r2SCAN meta-GGA gives SnPdZr (space group F-43m, #216) (at T = 300 K) a lattice thermal conductivity of 15 W/(m K), an isotopically pure lattice thermal conductivity of 16 W/(m K), a lattice thermal conductivity in 100 nm grains of 8.7 W/(m K), a lattice thermal diffusivity of 8.2 mm²/s, an isochoric heat capacity of 1.84 MJ/(m³ K) and a heat capacity weighted anharmonic linewidth percent of frequency of 0.39. r2SCAN+U gives CoNa5O4 (space group Pbca, #61) a magnetic moment of 0.00 μB/atom.